EuF2 in Fm-3m was studied in PBEsol with Hubbard-I f levels, where its computed energy gap within Hubbard-I (either gapless or with a 4f level as a gap edge) equals 2.9 eV.
Within PBEsol with Hubbard-I f levels, Eu₃(PO₄)₂ in R-3m, #166 is found to have a computed energy gap within Hubbard-I (either gapless or with a 4f level as a gap edge) of 2.9 eV.
EuCu₂Ge₂ in I4/mmm, #139 was studied in PBEsol with Hubbard-I f levels, where its computed energy gap within Hubbard-I (either gapless or with a 4f level as a gap edge) equals 0.0 eV.